First-principles data

ZrTiO$_4$ (zirconium titanate) (#119) by HSE06 hybrid DFT → cell volume per atom 12.8 Å3/atom
Rh$_3$Si$_4$ (#62) by r2SCAN meta-GGA → color coordinate L* 73, a* value 1, b* 0.00, C* (CIELAB color) 1
C$_7$H$_7$CeN$_2$O$_8$ (#2) by r²SCAN+rVV10 → magnetic moment per atom 0.04 Bohr magnetons per atom
Cu$_2$Ga$_2$S$_3$Te (#5), N on the Te site (N$_{\mathrm{Te}}$), under the most favorable growth conditions for the defect by r²SCAN with HSE06 band edges → formation energy ΔE$_f$ with the Fermi level at the center of the bandgap 1.75 eV
Pm$\bar{3}$n Nb$_3$Te (110)/Fd$\bar{3}$m magnesium scandium sulfide (110) by r²SCAN+rVV10 → shortest interfacial contact distance 2.37 angstrom, dipole-induced potential shift at the interface -0.40 eV
LaCdPSe (R-3m) by DFT (PBEsol) → polycrystalline shear modulus in the Voigt-Reuss-Hill approximation 13.19 GPa, VRH Young's modulus 33.86 GPa, elastic constant C$_{11}$ 95.09 GPa, elastic constant C$_{12}$ 37.96 GPa, elastic constant C$_{13}$ 28.91 GPa
RbLaW2O8 (C2/m) by r2SCAN meta-GGA → highest polar LO phonon frequency 943 cm^-1
Ni$_5$Sc (10$\bar{1}$1) surface (#191) by r2SCAN meta-GGA → surface energy γ 2.22 J/m²
Al$_5$Mn$_4$Ru (210) surface (#83) by r2SCAN meta-GGA → surface energy γ 1.91 J/m²
InSc$_2$Zn$_5$ (#38) by MACE-MPA-0 (machine-learned potential) → lowest zone-center optical phonon frequency (negative if imaginary) 51.01 cm^-1
Br$_{12}$Ca$_5$Ge (#12), at 300 kelvin by r²SCAN+rVV10 → κ$_L$ ∥ a (within one 100 nm grain) 1.9 W/(m·K), lattice thermal conductivity κ$_L$ of an individual 100 nm crystallite along the b axis 1.8 W/(m·K), grain-interior phonon thermal conductivity parallel to c at 100 nm grain size 0.41 W/(m·K)
RhAsS (P213) by r2SCAN meta-GGA → E$_{form}$ -0.74 eV/atom
F$_8$Ge$_3$ (#14) by r²SCAN+rVV10 → average Bader charge of Ge 2.00 e, average Bader charge of F -0.75 e
Ag$_2$AlSr (#166) by r2SCAN meta-GGA → resistivity–mean free path product along the worst axis 34.2 ×10⁻¹⁶ Ω m²
R$\bar{3}$m Ba$_2$NF (10$\bar{1}$4)/P$\bar{4}$m2 InGaAs$_2$ (001) [zincblende (100)] heterostructure, coincidence cell 2 by r²SCAN+rVV10 with HSE06 band edges → VBO (Ba$_2$NF relative to InGaAs$_2$) -0.176 eV, CBO (Ba$_2$NF relative to InGaAs$_2$) 1.10 eV
beta-gallium oxide, O–Sn defect pair (O$_{\mathrm{i}}$–Sn$_{\mathrm{Ga}}$) by PBE0 (remark: Sn_Ga–O_i(+1) is lower with its parts further apart) → E(2+/1+) - E$_{VBM}$ 1.47 eV, E(1+/1-) - E$_{VBM}$ 3.03 eV
InO$_2$Sc$_3$ (#59) by r2SCAN meta-GGA → reflectance at 450 nm 51 %, reflectance at 550 nm 51 %, reflectance at 633 nm 46 %, reflectance at 650 nm 46 %
SrMnAsF (P4/nmm) by r2SCAN meta-GGA → paramagnetic Curie temperature θ$_p$ -2530 K
AgNiF3 (R-3) by r²SCAN+U → spontaneous magnetization 0.35 T
AuIn$_2$ (#12) by r2SCAN meta-GGA → DOS at the Fermi level (SOC included) 0.31 per eV per atom
Cl$_2$I$_2$W (#65) by r²SCAN+U+rVV10 → W–Cl nearest-neighbor distance 2.33 angstrom, W–I nearest-neighbor distance 2.81 angstrom
MoIr5 (Cmmm) by DFT (PBEsol) (remark: without LO-TO splitting) → ω$_{max}$(Γ) 230 cm^-1
Rh$_9$RuTi$_2$ (#123) by r2SCAN meta-GGA → G 154 GPa, elastic modulus 387 GPa, Poisson coefficient 0.26, D$_{calc}$ 11.2 g/cm³, bulk modulus (K) 266 GPa, A$_U$ 0.31
NTi$_4$ (#221) by r2SCAN meta-GGA → max. atomic moment 0.69 μ_B, spontaneous magnetization 0.00 T, magnitude of the spin polarization at the Fermi level 0.00 %, E(lowest non-FM order) − E(FM) -10.6 meV per magnetic atom